Calculated properties

## BrCl2Na3 (Immm)
PBE results
cell volume V: 293.3 Å³
number of formula units Z: 2
volume per atom: 24.44 Å³

## KZn3InSe5 (P212121)
r2SCAN results
cell volume V (40 atoms): 1010 Å³